{"formula": "film of P42/mnm MgH2(100) on Fddd RuGa2(111)", "xc": "r²SCAN+rVV10", "work of separation [J/m²]": 1.26, "shortest distance across [Å]": 1.65, "interface dipole [eV]": -0.44}
{"formula": "Pd(001)/B-terminated aluminium diboride-structured TiB2(0001) interface", "xc": "r²SCAN+rVV10", "remark": "this method failed its lab check", "work of separation [J/m²]": 4.74, "work of adhesion (at most twice the metal's surface energy) [J/m²]": 4.20, "contact angle [degrees]": 0}
{"formula": "film of Pa-3 PdAs2(100) on Fm-3m TiN(100)", "xc": "r²SCAN+rVV10", "work of separation [J/m²]": 1.49, "shortest distance across [Å]": 2.64, "contact potential [eV]": 2.38}
{"formula": "P6/mmm NbAu2(10-10) on Cmcm Ta3N5(001)", "xc": "r²SCAN+rVV10", "remark": "this method failed a lab check: work of separation", "work of separation [J/m²]": 3.49}
{"formula": "film of P-3m1 Mg3Sb2(10-11) on F-43m CdSe(100)", "xc": "r²SCAN+rVV10", "work of separation [J/m²]": 0.71, "shortest distance across [Å]": 2.58, "interface dipole [eV]": -0.53}
{"formula": "film of Fm-3m PbSe(111) on P31c Si3N4(10-10)", "xc": "r²SCAN+rVV10", "work of separation [J/m²]": 1.60, "shortest distance across [Å]": 2.22, "interface dipole [eV]": -1.21}
{"formula": "film of P63/mmc Ti2GaC(0001) on Fm-3m SrO(100)", "xc": "r²SCAN+rVV10", "remark": "this method failed a lab check: work of separation", "work of separation [J/m²]": 0.884}
{"formula": "film of I4/m Nb5Se4(110) on Im-3m V(110)", "xc": "r²SCAN+rVV10", "work of separation [J/m²]": 2.67, "shortest distance across [Å]": 2.49, "contact potential [eV]": -1.28}
{"formula": "film of F-43m CdS(110) on R-3m Ba3P2O8(01-15)", "xc": "r²SCAN+rVV10", "work of separation [J/m²]": 0.55, "shortest distance across [Å]": 2.27, "interface dipole [eV]": 0.96}
{"formula": "film of Pnma PtSi(100) on 4H SiC(0001)A", "xc": "r²SCAN+rVV10", "remark": "this method failed a lab check: work of separation", "work of separation [J/m²]": 4.41}
{"formula": "film of Fm-3m ZrO2(110) on Pnma Cs2S(100)", "xc": "r²SCAN+rVV10", "work of separation [J/m²]": 0.633, "shortest distance across [Å]": 2.57, "interface dipole [eV]": 1.88}
{"formula": "film of Pna21 BeSiN2(100) on P42/mnm SnO2(101)", "xc": "r²SCAN+rVV10", "work of separation [J/m²]": 3.31, "shortest distance across [Å]": 1.60, "interface dipole [eV]": -0.345}